{"formula": "Ag2GaBO4", "sg": "I-4", "case": "substitutional Si impurity at the B site", "xc": "r2SCAN with HSE06 band edges", "remark": "further charges may be stable", "transition level below conduction band (+1/0) [eV]": 0.04}